Calculations on Hg4SiO4 [C2/c] with r2SCAN+rVV10 yield a ρ of 9.70 g/cm3, an energy above the convex hull of competing phases of 25 meV per atom and a cohesive energy of the solid of 3.35 eV/atom. With DFT (r2SCAN), we obtain for BaGa4Sb2O12 [I4/m] a √⟨u_c²⟩ of O at 298 K of 0.066 angstrom and an rms thermal displacement of O atoms normal to the c axis at 298 K of 0.078 angstrom.